DFT results

Q: What does r2SCAN give for Nb2Ir2GaAs in P-4m2?
A: The calculated density is 11.03 g/cc and the atomisation energy per atom is 6.17 eV per atom.

Task: estimate the PBEsol result for CsRbAu in Cmcm.
Answer: calculated density 4.55 g/cc and DOS at E_F 0.51 per eV per atom

Q: What does PBE give for intermetallic BaInBi2 in Imm2?
A: The calculated density is 7.69 g/cc, the ΔE vs. competing phases is 35 meV/atom, the atomisation energy per atom is 2.78 eV per atom and the DOS at E_F is 0.44 per eV per atom.

Q: What does r2SCAN give for HfTi2Nb5P (hafnium titanium niobium phosphide) in Cmcm (NM calculation)?
A: The calculated density is 8.14 g/cc, the atomisation energy per atom is 6.08 eV per atom and the DOS at E_F is 1.152 per eV per atom.